At the r2SCAN level, scheelite-type BaMoO₄ shows a max. polar LO freq. of 912 cm-1. At the r2SCAN and r2SCAN+rVV10 level, Tl₃VSe₄ in I4̄3m, no. 217 shows a max. polar LO freq. of 381 cm-1. At the r2SCAN and r2SCAN+rVV10 level, Ag₂CuVTe₄ in P4̄2m, no. 111 shows a max. polar LO freq. of 277 cm-1. At the r2SCAN level, IrPTe in P213 shows a max. polar LO freq. of 390 cm-1. According to r2SCAN, Tb₃Au₃Sb₄ in I4̄3d, no. 220 has a max. polar LO freq. of 165 cm-1. According to r2SCAN+U and HSE06, Cu₂Mn(AsO₄)₂ in P1̄, no. 2 has a max. polar LO freq. of 912 cm-1. At the r2SCAN level, MgNb₂O₆ in Pbcn, no. 60 shows a max. polar LO freq. of 905 cm-1. At the r2SCAN level, LuYO2(O2) in Cm shows a max. polar LO freq. of 909 cm-1. According to r2SCAN+U and HSE06, CaMnTeO₆ in P3̄1c, no. 163 has a max. polar LO freq. of 739 cm-1. At the r2SCAN and r2SCAN+rVV10 level, MgHg₃S₄ in P4̄3m, no. 215 shows a max. polar LO freq. of 357 cm-1. At the r2SCAN and r2SCAN+rVV10 level, Cs₃Y₂Br₉ in R3̄c, no. 167 shows a max. polar LO freq. of 245 cm-1. According to r2SCAN and r2SCAN+rVV10, RbDy2CuSe4 in Cmcm has a max. polar LO freq. of 217 cm-1.